Compound  Space group  Case  Functional  Result
MgHgSi2P4  I-4  at 300 K  r2SCAN  phonon thermal conductivity 7.2 W/m·K; κL (isotopically pure) 7.3 W/m·K; κL at 100 nm grain size 3.3 W/m·K; thermal diffusivity α (lattice only) 4.3 mm²/s; ρc_v 1.66 MJ/(m³ K); heat-capacity-weighted relative anharmonic linewidth (% of phonon frequency) 1.2
BaW2O6  C2/m, #12  calculated at 300 K  r2SCAN+U  κL,a 4.0 W/m·K; lattice thermal conductivity along the b axis 4.4 W/m·K; lattice thermal conductivity along the c axis 2.2 W/m·K